AlZnCa (Imm2); r2SCAN (remark: metallic, and in good metals electrons carry most of the heat); bulk modulus divided by modulus of rigidity 1.33; longitudinal sound velocity 5.58 km s⁻¹; vt 3.42 km s⁻¹; mean sound velocity vm 3.78 km s⁻¹; characteristic Debye temperature Θ 404 K; lower limit of lattice thermal conductivity 0.89 W/mK
Cu2SrF6 (C2/m); r2SCAN; bulk modulus divided by modulus of rigidity 3.04; longitudinal sound velocity 4.54 km s⁻¹; vt 2.17 km s⁻¹; mean sound velocity vm 2.44 km s⁻¹; characteristic Debye temperature Θ 299 K; lower limit of lattice thermal conductivity 0.84 W/mK
CuCa2SrF8 (P-1); r2SCAN; bulk modulus divided by modulus of rigidity 2.05; longitudinal sound velocity 5.10 km s⁻¹; vt 2.77 km s⁻¹; mean sound velocity vm 3.09 km s⁻¹; characteristic Debye temperature Θ 383 K; lower limit of lattice thermal conductivity 1.0 W/mK
SnAu6La2 (P-3m1); r2SCAN (remark: metallic, and in good metals electrons carry most of the heat); bulk modulus divided by modulus of rigidity 5.11; longitudinal sound velocity 3.07 km s⁻¹; vt 1.21 km s⁻¹; mean sound velocity vm 1.37 km s⁻¹; characteristic Debye temperature Θ 144 K; lower limit of lattice thermal conductivity 0.38 W/mK
Pt4Hf3 (R-3); r2SCAN (remark: metallic, and in good metals electrons carry most of the heat); bulk modulus divided by modulus of rigidity 5.04; longitudinal sound velocity 3.82 km s⁻¹; vt 1.51 km s⁻¹; mean sound velocity vm 1.71 km s⁻¹; characteristic Debye temperature Θ 196 K; lower limit of lattice thermal conductivity 0.56 W/mK
MnCr2V (F-43m); r2SCAN (remark: metallic, and in good metals electrons carry most of the heat); bulk modulus divided by modulus of rigidity 0.96; longitudinal sound velocity 6.03 km s⁻¹; vt 3.99 km s⁻¹; mean sound velocity vm 4.36 km s⁻¹; characteristic Debye temperature Θ 550 K; lower limit of lattice thermal conductivity 1.4 W/mK
Co(H2PO4)2·2H2O (P21/c); r²SCAN+U+rVV10; bulk modulus divided by modulus of rigidity 2.01; longitudinal sound velocity 5.82 km s⁻¹; vt 3.18 km s⁻¹; mean sound velocity vm 3.55 km s⁻¹; characteristic Debye temperature Θ 513 K; lower limit of lattice thermal conductivity 1.6 W/mK
SrV2O10P2 (Fdd2); r²SCAN+U; bulk modulus divided by modulus of rigidity 1.76; longitudinal sound velocity 7.22 km s⁻¹; vt 4.11 km s⁻¹; mean sound velocity vm 4.57 km s⁻¹; characteristic Debye temperature Θ 602 K; lower limit of lattice thermal conductivity 1.7 W/mK
AuSr2Ge2Si (Fmmm); r2SCAN (remark: metallic, and in good metals electrons carry most of the heat); bulk modulus divided by modulus of rigidity 1.37; longitudinal sound velocity 4.48 km s⁻¹; vt 2.72 km s⁻¹; mean sound velocity vm 3.01 km s⁻¹; characteristic Debye temperature Θ 308 K; lower limit of lattice thermal conductivity 0.65 W/mK
Pt6Pd5Hf (P2/m); r2SCAN (remark: metallic, and in good metals electrons carry most of the heat); bulk modulus divided by modulus of rigidity 3.21; longitudinal sound velocity 4.34 km s⁻¹; vt 2.04 km s⁻¹; mean sound velocity vm 2.30 km s⁻¹; characteristic Debye temperature Θ 275 K; lower limit of lattice thermal conductivity 0.76 W/mK
DyKS2 (R-3m); r²SCAN+rVV10; bulk modulus divided by modulus of rigidity 1.53; longitudinal sound velocity 4.65 km s⁻¹; vt 2.75 km s⁻¹; mean sound velocity vm 3.05 km s⁻¹; characteristic Debye temperature Θ 309 K; lower limit of lattice thermal conductivity 0.65 W/mK
ZnLa5Si2 (I4/mcm); r2SCAN (remark: metallic, and in good metals electrons carry most of the heat); bulk modulus divided by modulus of rigidity 2.17; longitudinal sound velocity 3.47 km s⁻¹; vt 1.86 km s⁻¹; mean sound velocity vm 2.07 km s⁻¹; characteristic Debye temperature Θ 201 K; lower limit of lattice thermal conductivity 0.42 W/mK
AlLaSe2 (Pm); r2SCAN; bulk modulus divided by modulus of rigidity 1.58; longitudinal sound velocity 4.59 km s⁻¹; vt 2.69 km s⁻¹; mean sound velocity vm 2.98 km s⁻¹; characteristic Debye temperature Θ 304 K; lower limit of lattice thermal conductivity 0.65 W/mK
LiMnO4 (Cmcm); r2SCAN; bulk modulus divided by modulus of rigidity 1.41; longitudinal sound velocity 4.64 km s⁻¹; vt 2.80 km s⁻¹; mean sound velocity vm 3.10 km s⁻¹; characteristic Debye temperature Θ 404 K; lower limit of lattice thermal conductivity 1.1 W/mK
BiSc4Sb2Se (P2/m); r2SCAN (remark: metallic, and in good metals electrons carry most of the heat); bulk modulus divided by modulus of rigidity 1.64; longitudinal sound velocity 4.64 km s⁻¹; vt 2.69 km s⁻¹; mean sound velocity vm 2.98 km s⁻¹; characteristic Debye temperature Θ 305 K; lower limit of lattice thermal conductivity 0.66 W/mK
Y5LaN6 (C2/m); r2SCAN; bulk modulus divided by modulus of rigidity 1.42; longitudinal sound velocity 7.19 km s⁻¹; vt 4.33 km s⁻¹; mean sound velocity vm 4.79 km s⁻¹; characteristic Debye temperature Θ 574 K; lower limit of lattice thermal conductivity 1.4 W/mK
SrLiSbS3 (P21/c); r2SCAN; bulk modulus divided by modulus of rigidity 1.86; longitudinal sound velocity 3.89 km s⁻¹; vt 2.18 km s⁻¹; mean sound velocity vm 2.42 km s⁻¹; characteristic Debye temperature Θ 248 K; lower limit of lattice thermal conductivity 0.54 W/mK
GaZn2CuLa (Imm2); r2SCAN (remark: metallic, and in good metals electrons carry most of the heat); bulk modulus divided by modulus of rigidity 2.47; longitudinal sound velocity 4.23 km s⁻¹; vt 2.17 km s⁻¹; mean sound velocity vm 2.43 km s⁻¹; characteristic Debye temperature Θ 272 K; lower limit of lattice thermal conductivity 0.67 W/mK
Y2Pt3CuGe4 (P-4m2); r2SCAN (remark: metallic, and in good metals electrons carry most of the heat); bulk modulus divided by modulus of rigidity 4.05; longitudinal sound velocity 4.21 km s⁻¹; vt 1.82 km s⁻¹; mean sound velocity vm 2.05 km s⁻¹; characteristic Debye temperature Θ 233 K; lower limit of lattice thermal conductivity 0.63 W/mK
NbTa2Ti (F-43m); r2SCAN (remark: metallic, and in good metals electrons carry most of the heat); bulk modulus divided by modulus of rigidity 4.54; longitudinal sound velocity 4.23 km s⁻¹; vt 1.75 km s⁻¹; mean sound velocity vm 1.98 km s⁻¹; characteristic Debye temperature Θ 225 K; lower limit of lattice thermal conductivity 0.63 W/mK
In2CdCu2Se5 (Cm); r²SCAN+rVV10; bulk modulus divided by modulus of rigidity 3.02; longitudinal sound velocity 3.94 km s⁻¹; vt 1.89 km s⁻¹; mean sound velocity vm 2.13 km s⁻¹; characteristic Debye temperature Θ 216 K; lower limit of lattice thermal conductivity 0.50 W/mK
La4Pt3Au5 (Pm); r2SCAN (remark: metallic, and in good metals electrons carry most of the heat); bulk modulus divided by modulus of rigidity 3.66; longitudinal sound velocity 3.21 km s⁻¹; vt 1.44 km s⁻¹; mean sound velocity vm 1.62 km s⁻¹; characteristic Debye temperature Θ 170 K; lower limit of lattice thermal conductivity 0.42 W/mK
GaZn2Cu3 (Cmmm); r2SCAN (remark: metallic, and in good metals electrons carry most of the heat); bulk modulus divided by modulus of rigidity 3.72; longitudinal sound velocity 4.60 km s⁻¹; vt 2.05 km s⁻¹; mean sound velocity vm 2.31 km s⁻¹; characteristic Debye temperature Θ 295 K; lower limit of lattice thermal conductivity 0.89 W/mK
Mg3CaSiN4 (I41/a); r2SCAN; bulk modulus divided by modulus of rigidity 1.69; longitudinal sound velocity 8.76 km s⁻¹; vt 5.04 km s⁻¹; mean sound velocity vm 5.59 km s⁻¹; characteristic Debye temperature Θ 726 K; lower limit of lattice thermal conductivity 2.0 W/mK